## Ta50Ir50 amorphous alloy (at.%)
r2SCAN meta-GGA results
remark: a learned potential made the glass; some cells are partly ordered
Kubo-Greenwood dc resistivity at room temperature: 208 μΩ·cm